{"formula": "Ti4AgGa5 intermetallic", "sg": "P4/mmm", "xc": "DFT-r2SCAN", "unit cell volume (10 atoms) [Å³]": 156.4, "volume per atom [Å³]": 15.64}
{"formula": "Ni2Pt3 intermetallic", "sg": "Cmmm", "xc": "DFT-r2SCAN", "volume of the conventional unit cell [Å³]": 272.8, "number of formula units Z": 4}
{"formula": "IrVO5 (iridium vanadium oxide)", "sg": "C2/c", "xc": "r2SCANh", "cell volume [Å³]": 365.1, "number of atoms in the cell": 28}
{"formula": "Pd5AuSn2 intermetallic", "sg": "Amm2", "xc": "PET-OMat-S (machine-learned potential)", "cell volume (16 atoms) [Å³]": 270.0}
{"formula": "Sr3CaRh6Zn2 intermetallic", "sg": "R3m", "xc": "DFT-PBEsol", "conventional cell volume (hexagonal axes) [Å³]": 656.7, "number of formula units Z": 3, "volume per atom [Å³]": 18.24}
{"formula": "FeCoPt2 intermetallic", "sg": "Pmmm", "xc": "DFT-PBEsol", "cell volume [Å³]": 52.77, "number of atoms in the cell": 4}
{"formula": "NaMgNdHg", "sg": "F-43m", "xc": "PET-OMat-S (machine-learned potential)", "remark": "not the ground state", "unit cell volume [Å³]": 426.7, "number of atoms in the cell": 16}
{"formula": "RuNi4 intermetallic", "sg": "I4/m", "xc": "r2SCAN+rVV10", "unit-cell volume [Å³]": 109.4, "number of atoms in the cell": 10, "volume per atom [Å³]": 10.94}